According to r²SCAN, double perovskite O6RuSr2Y has a specific heat capacity at 300 K of 0.446 J/(g K).
At the r²SCAN level, wurtzite AsGa shows a specific heat capacity at 300 K of 0.323 J/(g K).
According to r²SCAN, ordered Ba0.5Sr0.5O (R-3m) has a specific heat capacity at 300 K of 0.366 J/(g K).